[r2SCAN with spin–orbit coupling] monoclinic indium niobate, holes: thermoelectric power (TEP) at 900 K with doping of 1e+18 per cubic centimetre = 865 μV/K, thermoelectric power (TEP) at 900 K with doping of 1e+19 per cubic centimetre = 667 μV/K, thermoelectric power (TEP) at 900 K with doping of 1e+20 per cubic centimetre = 469 μV/K, thermoelectric power (TEP) at 900 K with doping of 1e+21 per cubic centimetre = 273 μV/K